First-principles data

Within r2SCAN, AlB2-type hafnium diboride (P6/mmm, no. 191) is found to have a cell volume of 29.65 Å³, a number of atoms in the cell of 3 and a volume per atom of 9.882 Å³.
Within PBEsol, the ruthenium palladium nickel germanide RuPd2NiGe2 (P-4m2, no. 115) is found to have a cell volume of 84.63 Å³, a number of formula units Z of 1 and a volume per atom of 14.11 Å³.
Within r2SCAN, rocksalt ytterbium(II) sulfide (Fm-3m, no. 225) is found to have a cell volume (Z = 4) of 171.0 Å³.
the Ni-Pt-Au compound Ni2Pt6Au (C2/m, no. 12) was studied in r2SCAN, where its cell volume (18 atoms) equals 266.8 Å³.
Within PBEsol, the hafnium chromium phosphide HfCrP (Pnma, no. 62) is found to have a cell volume of 168.3 Å³ and a number of formula units Z of 4.
Within HSE06, SiSn (P3m1, no. 156) is found to have a cell volume of 540.3 Å³, a number of formula units Z of 10 and a volume per atom of 27.01 Å³.
L12 Pt3In (Pm-3m) was studied in SevenNet-l3i5 (machine-learned potential), where its cell volume equals 66.63 Å³ and its number of formula units Z equals 1.
Within PET-MAD-S 1.6 (machine-learned potential), the indium niobium silicide InNbSi2 (R3m, no. 160) is found to have a cell volume (hexagonal axes) of 228.5 Å³ and a number of formula units Z of 3.
Within r²SCAN+D3(BJ)-ATM, the hafnium titanium oxide HfTi3O8 (C222, no. 21) is found to have a cell volume of 287.7 Å³, a number of formula units Z of 2 and a volume per atom of 11.99 Å³.
NbReO4Cl4 (C2, no. 5) was studied in r²SCAN+rVV10, where its cell volume (20 atoms) equals 418.8 Å³ and its volume per atom equals 20.94 Å³.
Within r2SCAN, Li4Tl (I4/m) is found to have a cell volume (Z = 2) of 186.7 Å³.
Y6Rh2Te3S (C2/m, no. 12) was studied in r²SCAN+rVV10, where its cell volume equals 624.5 Å³ and its number of formula units Z equals 2.
Within r²SCAN+U, Cs2MnCl6 (Fm-3m) is found to have a cell volume of 1093 Å³, a number of atoms in the cell of 36 and a volume per atom of 30.35 Å³.
dicesium sodium yttrium hexachloride (I4/mmm, no. 139) was studied in r2SCAN, where its cell volume (Z = 2) equals 617.0 Å³.
Within r2SCAN, iron sesquisulfide (R-3c, no. 167) is found to have a cell volume (hexagonal axes, 30 atoms) of 413.5 Å³.
the Li-In-Ga-Sn compound Li2InGaSn2 (P-4m2, no. 115) was studied in r2SCAN, where its cell volume equals 141.0 Å³, its number of formula units Z equals 1 and its volume per atom equals 23.50 Å³.